According to r2SCAN, AgOF (P21/c) has a volume of the unit cell of 160.6 Å³ and a number of atoms in the cell of 12. According to MACE-MPA-0 (machine-learned potential), AlZnCoRh (F-43m) has a unit cell volume (Z = 4) of 205.9 Å³. At the LDA level, N2OBr (R-3m) shows a volume of the conventional unit cell (hexagonal axes, 24 atoms) of 325.0 Å³. At the r2SCAN level, Bi3Mg6As (P-3m1) shows a unit cell volume (20 atoms) of 523.6 Å³. According to mBEEF, GaCu2AsSe4 (I-42m) has a cell volume V of 371.5 Å³ and a number of atoms in the cell of 16. According to PBEsol, MgIn2Te4 (I-42m) has a unit cell volume (Z = 2) of 480.8 Å³ and a volume per atom of 34.34 Å³. According to r2SCAN+rVV10, Tl3CO3F (R3m) has a conventional cell volume (hexagonal axes, Z = 3) of 417.8 Å³. According to r2SCAN+D3(BJ)-ATM, Zn2Sb2O7 (C2/m) has a unit-cell volume of 307.8 Å³ and a number of atoms in the cell of 22. At the PBE level, ZrCuSiAs (P4/nmm) shows a unit cell volume of 130.8 Å³, a number of formula units Z of 2 and a volume per atom of 16.35 Å³. According to r2SCAN, Mg3S2O12Se (Cmcm) has a unit cell volume (72 atoms) of 820.1 Å³ and a volume per atom of 11.39 Å³. According to PBEsol, RhGa2Al6 (P-62m) has a cell volume V of 145.7 Å³, a number of formula units Z of 1 and a volume per atom of 16.19 Å³. According to PBEsol, AlTaScAs (Pm) has a unit-cell volume (Z = 2) of 137.0 Å³ and a volume per atom of 17.13 Å³. According to PBEsol, NbLiS3 (Amm2) has a unit cell volume (10 atoms) of 226.4 Å³. According to rev-vdW-DF2, AlB4N3As2 (Cm) has a unit cell volume (20 atoms) of 264.9 Å³ and a volume per atom of 13.25 Å³. At the PBEsol level, Co2TiSi (Fm-3m) shows a unit-cell volume (16 atoms) of 183.5 Å³. According to r2SCAN+rVV10, ZrSiPo (P4/nmm) has a unit-cell volume (Z = 2) of 144.2 Å³ and a volume per atom of 24.03 Å³.